DFT results

When AsTe3 (Ia-3d) is calculated with r²SCAN+rVV10, the bulk modulus is 64 GPa.
When AgCa3 (P-6m2) is calculated with r2SCAN meta-GGA, the density of states within about 0.2 eV of the Fermi level is 0.842 states/eV per atom, the Drude plasma energy (mean over directions) is 3.916 eV, the Drude plasma energy (in the basal plane) is 3.557 eV, the Drude plasma energy (along c) is 4.548 eV, the resistivity times mean free path, ρλ (mean over directions) is 19.44 10⁻¹⁶ Ω m² and the resistivity times mean free path, ρλ (in the basal plane) is 21.83 10⁻¹⁶ Ω m².
When Mo7Sc6 (R-3m) is calculated with r2SCAN meta-GGA, the absorption of a small sphere in water (400 to 700 nm) is 14 μm²/μm³ and the absorption of a small sphere in water (700 to 1350 nm) is 3.9 μm²/μm³.
When Nb2Mo3Se10 (Cm) (-2.4% biaxial strain in the (001) plane) is calculated with r²SCAN+D3(BJ), the density of states within about 0.4 eV of the Fermi level is 0.280 states/eV per atom, the energy relative to the unstrained cell is 9.793 meV/atom and the mean in-plane stress, positive in tension is -3.334 GPa.